Calculated properties

crystal & symmetry & theory & result \\
\hline
monoclinic Ba$_8$RhPt$_2$Ag & P2/m, monoclinic & r2SCAN & product of resistivity and electron mean free path along the least favourable axis 94.7 ×10⁻¹⁶ Ω m² \\
Ga4Al2Sn & P-1 & r2SCAN & product of resistivity and electron mean free path along the least favourable axis 9.35 ×10⁻¹⁶ Ω m² \\
hexagonal Mn$_4$CuGaC$_2$ & P$\bar{6}$m2, hexagonal & r2SCAN & product of resistivity and electron mean free path along the least favourable axis 113 ×10⁻¹⁶ Ω m² \\
orthorhombic Y$_4$SbSe$_3$ & Cmmm, orthorhombic & r²SCAN+rVV10 & product of resistivity and electron mean free path along the least favourable axis 21.3 ×10⁻¹⁶ Ω m² \\
orthorhombic Fe$_6$NiPt & Cmmm, orthorhombic & r2SCAN & product of resistivity and electron mean free path along the least favourable axis 12.6 ×10⁻¹⁶ Ω m²; spin polarization of the current 77 % \\
tetragonal Mg$_2$Rh$_4$Pt$_2$B & I4/mmm, tetragonal & r2SCAN & product of resistivity and electron mean free path along the least favourable axis 9.42 ×10⁻¹⁶ Ω m² \\
triclinic CrNi$_4$Pt$_7$ & P$\bar{1}$, triclinic & r2SCAN & product of resistivity and electron mean free path along the least favourable axis 13.4 ×10⁻¹⁶ Ω m²; spin polarization of the current 3 % \\
orthorhombic Ti$_2$TaNb$_2$B$_6$ & Cmmm, orthorhombic & r2SCAN & product of resistivity and electron mean free path along the least favourable axis 30.2 ×10⁻¹⁶ Ω m² \\
Ca4MgGa3 & P4/mmm & r2SCAN & product of resistivity and electron mean free path along the least favourable axis 15.9 ×10⁻¹⁶ Ω m² \\
orthorhombic Y$_4$NiRh$_3$ & Pmmm, orthorhombic & r2SCAN & product of resistivity and electron mean free path along the least favourable axis 17.9 ×10⁻¹⁶ Ω m² \\
tetragonal NiPd$_5$Cu$_4$ & P4/mmm, tetragonal & r2SCAN & product of resistivity and electron mean free path along the least favourable axis 16.7 ×10⁻¹⁶ Ω m² \\
hexagonal Ti$_6$Si$_2$P & P$\bar{6}$2m, hexagonal & r2SCAN & product of resistivity and electron mean free path along the least favourable axis 57.5 ×10⁻¹⁶ Ω m² \\
hexagonal YTaN$_2$ & P6$_3$/mmc, hexagonal & r2SCAN & product of resistivity and electron mean free path along the least favourable axis 261 ×10⁻¹⁶ Ω m² \\
monoclinic Zr$_2$Nb$_4$Au$_3$C$_3$ & C2/c, monoclinic & r2SCAN & product of resistivity and electron mean free path along the least favourable axis 27.6 ×10⁻¹⁶ Ω m² \\
monoclinic Fe$_4$ZnC & C2/c, monoclinic & r2SCAN & product of resistivity and electron mean free path along the least favourable axis 17.2 ×10⁻¹⁶ Ω m²; spin polarization of the current 40 % \\
orthorhombic La$_4$Bi$_2$SeS & Imma, orthorhombic & r²SCAN+rVV10 & product of resistivity and electron mean free path along the least favourable axis 33.6 ×10⁻¹⁶ Ω m² \\
orthorhombic Sr$_2$Zn$_3$Si & Fmmm, orthorhombic & r2SCAN & product of resistivity and electron mean free path along the least favourable axis 79.4 ×10⁻¹⁶ Ω m² \\
hexagonal Ti$_6$BTe$_2$ & P$\bar{6}$2m, hexagonal & r2SCAN & product of resistivity and electron mean free path along the least favourable axis 22.1 ×10⁻¹⁶ Ω m²; spin polarization of the current 21 % \\
Y5Ni2Pt & I4/mcm & r2SCAN & product of resistivity and electron mean free path along the least favourable axis 33.0 ×10⁻¹⁶ Ω m²; spin polarization of the current -16 % \\
Mg6AgIn3 & P21/m & r2SCAN & product of resistivity and electron mean free path along the least favourable axis 15.9 ×10⁻¹⁶ Ω m² \\
SrMg3Ir & P4/nmm & r2SCAN & product of resistivity and electron mean free path along the least favourable axis 19.2 ×10⁻¹⁶ Ω m² \\
tetragonal NbRh$_3$In$_2$ & P4/mmm, tetragonal & r2SCAN & product of resistivity and electron mean free path along the least favourable axis 12.9 ×10⁻¹⁶ Ω m² \\
Y3Co2In3 & Amm2 & r2SCAN & product of resistivity and electron mean free path along the least favourable axis 48.8 ×10⁻¹⁶ Ω m² \\
monoclinic CuAu$_5$ & C2/m, monoclinic & r2SCAN & product of resistivity and electron mean free path along the least favourable axis 10.1 ×10⁻¹⁶ Ω m² \\
tetragonal Ba$_2$AuAl$_4$Ge$_3$ & P$\bar{4}$m2, tetragonal & r2SCAN & product of resistivity and electron mean free path along the least favourable axis 108 ×10⁻¹⁶ Ω m² \\
Hf3Co2Ni & Cmmm & r2SCAN & product of resistivity and electron mean free path along the least favourable axis 49.1 ×10⁻¹⁶ Ω m²; spin polarization of the current -5 % \\
orthorhombic CaPd$_2$Ge & Pnma, orthorhombic & r2SCAN & product of resistivity and electron mean free path along the least favourable axis 23.8 ×10⁻¹⁶ Ω m² \\
orthorhombic RuZn$_5$ & Cmmm, orthorhombic & r2SCAN & product of resistivity and electron mean free path along the least favourable axis 18.0 ×10⁻¹⁶ Ω m² \\
hexagonal Mn$_{10}$Ge$_3$Si$_3$ & P$\bar{6}$2m, hexagonal & r2SCAN & product of resistivity and electron mean free path along the least favourable axis 27.2 ×10⁻¹⁶ Ω m²; spin polarization of the current 63 % \\
tetragonal MnNi$_5$Te & P4/mmm, tetragonal & r2SCAN & product of resistivity and electron mean free path along the least favourable axis 18.5 ×10⁻¹⁶ Ω m²; spin polarization of the current 68 % \\
Zr2MnGa2 & P4/mbm & r2SCAN & product of resistivity and electron mean free path along the least favourable axis 29.2 ×10⁻¹⁶ Ω m² \\
monoclinic Ba$_2$AgZn$_3$ & Cm, monoclinic & r2SCAN & product of resistivity and electron mean free path along the least favourable axis 19.1 ×10⁻¹⁶ Ω m² \\